First-principles data

- In₂PbSnBi₂ [P-6m2]: r²SCAN B0 47 GPa
- Sc₅Si₃ [I4/mcm]: r²SCAN B0 89 GPa